First-principles data

LuPb2SbO6 (P4/mmm); DFT-r2SCAN; unit cell volume (10 atoms): 142.9 Å³; volume per atom: 14.29 Å³
LaSiBr (P-3m1); r2SCAN+rVV10; unit cell volume (Z = 2): 165.1 Å³
BaLaAgO4 (I4mm); DFT-HSE06; unit cell volume: 215.8 Å³; number of formula units Z: 2
KAgS (P4/nmm); DFT-r2SCAN; unit cell volume (Z = 2): 141.7 Å³
HfTi2Nb2 (P21/m); DFT-r2SCAN; unit cell volume (Z = 2): 185.7 Å³; volume per atom: 18.57 Å³
hexagonal HfB2; MACE-MPA-0 (machine-learned potential); unit cell volume: 29.95 Å³; number of atoms in the cell: 3; volume per atom: 9.985 Å³
KCuBi2O2S2 (P-4m2); rev-vdW-DF2; unit cell volume: 150.2 Å³; number of formula units Z: 1
Si; DFT-r2SCAN; unit cell volume: 161.4 Å³; number of atoms in the cell: 8